rock-salt PbSe (space group Fm-3m, #225) | LDA | unit cell volume: 219.7 Å³ | number of formula units Z: 4
orthorhombic yttrium scandium gallium nitride (YScGaN3) (space group Imm2, #44) | PET-OMat-S (machine-learned potential) | unit cell volume: 146.2 Å³ | number of formula units Z: 2
monoclinic K4H2ClBr (space group P2/m, #10) | r²SCAN | unit cell volume (Z = 1): 227.9 Å³
Mg3Zr2O7 (space group I4/mmm) | rigid-ion Morse (force field) | unit cell volume: 322.6 Å³ | number of atoms in the cell: 24 | volume per atom: 13.44 Å³
monoclinic tungsten molybdenum vanadium oxide (WMo2VO8) (space group Cm, #8) | PBE+D3(BJ) | unit cell volume: 268.8 Å³ | number of formula units Z: 2
In3Al2N2P3 (space group R3m) | r²SCAN | unit cell volume (hexagonal axes, 30 atoms): 578.4 Å³
monoclinic hafnium titanium nitride (Hf2TiN2) (space group C2/m, #12) | r²SCAN | unit cell volume (20 atoms): 260.4 Å³
Ca3La3As2PS3 (space group Cm) | r2SCAN+D3(BJ) | unit cell volume: 627.4 Å³ | number of formula units Z: 2 | volume per atom: 26.14 Å³